{"compound": "BaCaAgAu", "space_group": "Amm2, #38", "method": "DFT-r2SCAN", "color coordinate L*": 75, "colour parameter a*": 5, "yellowness (b*)": -1, "C*ab": 5}
{"compound": "K2GeF6", "space_group": "P-3m1", "system": "interstitial F, in the growth that favours it most", "method": "r²SCAN with HSE06 band edges", "energy of defect formation with the Fermi level at the gap centre [eV]": 2.05}
{"compound": "Sc6Sb2AsSe3", "space_group": "C2/m, #12", "method": "DFT-r2SCAN", "magnitude of the As quadrupole coupling constant [MHz]": 8.59, "highest zero-field quadrupole resonance frequency of the As nuclei [MHz]": 4.59}
{"compound": "aluminium oxide (Al2O3)", "space_group": "C2/m, #12", "system": "at 300 K", "method": "DFT-r2SCAN", "cutoff frequency for 50% of the phonon heat transport in 100 nm grains [cm-1]": 154, "cutoff frequency for 90% of the phonon heat transport in 100 nm grains [cm-1]": 458}
{"compound": "Tl2PbCeS4", "space_group": "P2/m, #10", "method": "r²SCAN+rVV10", "first-neighbor distance r(Ce–S) [Å]": 2.69, "first-neighbor distance r(Pb–S) [Å]": 2.93, "first-neighbor distance r(Tl–S) [Å]": 3.12}
{"compound": "CdPdF6", "space_group": "R-3, #148", "system": "palladium-on-cadmium antisite", "method": "r²SCAN with HSE06 band edges", "remark": "further charges may be stable", "no-phonon line energy for electron trapping by the defect in charge state +1 [eV]": 2.45, "Franck–Condon relaxation energy on electron trapping by the +1 charge state [eV]": 0.60, "mean energy of the phonons coupled to electron capture by a center of charge +1 [meV]": 48, "lower bound on the electron–phonon coupling strength (Huang–Rhys S) for electron capture at defect charge +1": 12.4, "classical nonradiative multiphonon (NMP) barrier for electron capture in charge state +1 [eV]": 1.43, "emission peak energy for radiative electron capture in charge state +1 [eV]": 1.85}
{"compound": "Zr4SnSe8", "space_group": "R-3m, #166", "method": "r²SCAN+rVV10", "N(EF) with SOC [per eV per atom]": 0.39}
{"compound": "MgPb2ZnTe4", "space_group": "Pmm2, #25", "system": "on the lattice of MgCd2ZnTe4", "method": "DFT-HSE06", "remark": "doubtful: the cells may differ in a second way, such as a distortion that only some of them made, so their differences needn't come from the stated change", "calculated min. direct gap [eV]": 0.719}
{"compound": "AuGaO2", "space_group": "R-3m, #166", "method": "DFT-r2SCAN", "maximum polar-mode LO frequency ωLO [cm-1]": 693}
{"compound": "half-Heusler MnRhSb", "method": "DFT-r2SCAN", "ε2^inter(0.5 eV)": 33, "ε2^inter(0.75 eV)": 18, "ε2^inter(1 eV)": 5.6, "ε2^inter(1.25 eV)": 4.1, "ε2^inter(1.5 eV)": 4.3, "ε2^inter(2 eV)": 10}
{"compound": "aluminium oxyfluoride (AlOF)", "space_group": "Pmmn, #59", "method": "r²SCAN+rVV10 shifted to the HSE06 gap", "optical absorption edge at 1 μm⁻¹ (direct transitions only) [eV]": 7.82, "calculated absorption onset relative to the band gap [eV]": 0.10, "optical absorption edge at 10 μm⁻¹ (direct transitions only) [eV]": 9.39, "α_dir(589 nm) [per μm]": 0.00, "ideal solar cell efficiency for a 0.5 μm thick absorber with direct absorption only [%]": 0.0}
{"compound": "CoPO3F·3H2O", "space_group": "P-1, #2", "method": "r²SCAN+U+rVV10", "electric field gradient Vzz at P [×10²¹ V/m²]": 7.20, "asymmetry parameter η of the P EFG tensor": 0.16, "electric field gradient Vzz at F [×10²¹ V/m²]": 16.6, "asymmetry parameter η of the F EFG tensor": 0.03}